Computed values

## hexagonal ZrNbAl intermetallic (P6$_3$/mmc)
TM results
average volume per atom: 18.5 Å3/atom

## TaGe2 on ZnO(10-10)
r2SCAN meta-GGA results
specific interface energy γ$_i$: 0.13 J/m2

## YFe2O4 (P2/m)
BEEF-vdW results
largest on-site spin moment: 3.618 μ_B

## triclinic C$_6$H$_8$N$_{10}$O$_{10}$ (P$\bar{1}$)
HSE06 hybrid DFT results
theoretical E$_g$^dir: 3.41 eV
theoretical band gap with SOC: 3.40 eV

## triclinic AgHg(BF$_4$)F$_2$ (P1)
r2SCAN+rVV10 results
theoretical spin-orbit-corrected direct band-gap energy: 2.31 eV

## Fe4IrNiGe2 (P-4m2)
OFR2 results
magnetic moment: 1.23 μ_B/atom

## trigonal Sc$_3$Au$_2$Zn intermetallic (P$\bar{3}$m1)
r2SCAN meta-GGA results
shear elastic modulus: 41.6 GPa
Young modulus: 110 GPa
lateral contraction ratio ν: 0.32
calculated density: 8.60 g cm⁻³
bulk modulus of elasticity: 103 GPa
universal anisotropy index A^U: 0.69

## hexagonal ScAl$_3$C$_3$ (scandium aluminum carbide) (P6$_3$/mmc), (10$\bar{1}$2)-oriented surface, top layer half a layer of C, then Al
r2SCAN meta-GGA results
scalar surface stress ½ Tr f (positive if tensile): -1.4 N/m

## tetragonal NbSiTe (P4/nmm)
r2SCAN+rVV10 results
ω$_p$: 3.45 eV
RMS Fermi velocity: 4.68 ×10⁵ m/s
λ × ρ$_0$: 20.2 ×10⁻¹⁶ Ω m²
minimum plasma frequency: 1.71 eV
ħω_p (max): 4.05 eV
resistivity × MFP along the best axis: 14.7 ×10⁻¹⁶ Ω m²

## hexagonal CaY$_2$Si$_6$ (calcium yttrium silicide) (P6/mmm)
r2SCAN meta-GGA results
first-neighbor distance r(Si–Si): 2.33 Å
minimum Y–Si interatomic distance: 3.10 Å
minimum Ca–Si interatomic distance: 3.11 Å

## monoclinic LiCoS$_4$ (lithium cobalt sulfide) (P2$_1$/c)
r2SCAN meta-GGA results
E_above_hull: 0.0 meV atom⁻¹
E$_{coh}$: 3.65 eV atom⁻¹
calculated density: 3.40 g cm⁻³

## hexagonal Ti$_4$InSnN$_2$ (titanium indium tin nitride) (P$\bar{6}$m2)
r2SCAN meta-GGA results
formation enthalpy: -1.18 eV atom⁻¹

## tetragonal PdCrSbO$_6$ (P4$_2$nm)
r2SCAN + SOC results
orbital moment μ$_L$ of Pd for spins parallel to the c axis: 0.000 μ_B
orbital moment μ$_L$ of Cr for spins parallel to the c axis: -0.021 μ_B
orbital moment μ$_L$ of Pd for spins parallel to the a axis: 0.003 μ_B
orbital moment μ$_L$ of Cr for spins parallel to the a axis: -0.025 μ_B

## tetragonal Sc$_2$Rh$_5$GaB$_2$ (scandium rhodium gallium boride) (P4/mbm), (100)-oriented surface, top layer Sc, then Rh and, on the other side, top layer B, then Rh
r2SCAN meta-GGA results
averaged surface energy E$_{surf}$: 2.38 J/m2
mean direction-averaged surface stress (tensile positive): 1.7 N/m

## monoclinic TiPdAu$_6$ intermetallic (C2/m)
r2SCAN meta-GGA results
Ti atomic magnetic moment μ(Ti): 0.35 μ_B

## alpha-Bi$_2$O$_2$(SeO$_3$), neutral V$_\text{Se}$, in the selenium-rich limit
r2SCAN+rVV10 results
change in net magnetisation: 0.0 μ_B

## rhombohedral PdNiF$_6$ (palladium nickel fluoride) (R$\bar{3}$), sheared by +1.5% between the [0001] and [11$\bar{2}$0] axes
r2SCAN meta-GGA results
magnetic moment: 0.25 μ_B/atom
observed: unstrained PdNiF6 (LiSbF6 type, R-3): saturation moment per atom = 0.177 μB (4.2 K, magnetization vs 1/H)

## monoclinic Mg$_2$ZrO$_4$ (magnesium zirconium oxide) (C2/m), n-type conduction
HSE06 + SOC results
Seebeck coefficient at 900 K and a carrier concentration of 1e+18 cm⁻³: -662 uV/K
Seebeck coefficient at 900 K and a carrier concentration of 1e+19 cm⁻³: -465 uV/K
Seebeck coefficient at 900 K and a carrier concentration of 1e+20 cm⁻³: -275 uV/K
Seebeck coefficient at 900 K and a carrier concentration of 1e+21 cm⁻³: -126 uV/K

## Sr3ScTi2O9 (P-3m1)
r2SCAN meta-GGA results
logarithmic volume derivative of the magnetic moment: 0.57
bulk modulus of elasticity: 163 GPa

## guanajuatite (bismuth selenide), V$_\text{Bi}$, 4c site (0.01, 0.25, 0.17), most favorable growth conditions for this defect
r2SCAN+rVV10 with HSE06 band edges results
E$_f$(q = -3, E$_F$ = E$_{VBM}$): 3.33 eV

## monoclinic SiPN$_3$ (P2$_1$)
Boltzmann equation in the hybrid HSE06 results
HSE06 BTE fraction of phonon thermal conductivity arising from intermode tunneling at room temperature: 0.00 %
κ$_L$,max/κ$_L$,min at room temperature (HSE06, BTE): 1.14
lowest directional lattice thermal conductivity at room temperature from the Boltzmann transport equation with HSE06: 104.63 W m⁻¹ K⁻¹
HSE06 average phonon linewidth-to-frequency ratio at room temperature: 0.3 %
directionally averaged HSE06 κ$_L$ at room temperature: 112.01 W m⁻¹ K⁻¹

## monoclinic KNaTlF$_5$ (potassium sodium thallium fluoride) (C2/c)
r2SCAN + SOC results
spin-splitting energy ΔE (VB): 0.00 meV
valence-band linear Rashba/Dresselhaus spin-splitting coefficient: 0.00 eV Å
spin-splitting energy ΔE (CB): 0.00 meV
spin-splitting coefficient α for conduction electrons: 0.00 eV Å

## alpha-SnO (P4/nmm), N on O's site next to a vacancy of Sn
HSE06 hybrid DFT results
binding energy of the complex for Fermi energy at the valence band edge (isolated defects minus complex): -0.75 eV
binding energy of the complex for Fermi energy at mid-gap (isolated defects minus complex): -1.10 eV
binding energy of the complex for Fermi energy at the conduction band edge (isolated defects minus complex): -1.10 eV
binding energy of the complex for neutral pair from neutral constituents (isolated defects minus complex): -0.75 eV

## monoclinic Tl$_2$H$_2$S (C2/m)
r2SCAN+rVV10 results
E_above_hull: 49 meV atom⁻¹
E$_{coh}$: 2.69 eV atom⁻¹
calculated density: 5.56 g cm⁻³
spin-orbit-corrected formation energy per atom: -0.160 eV atom⁻¹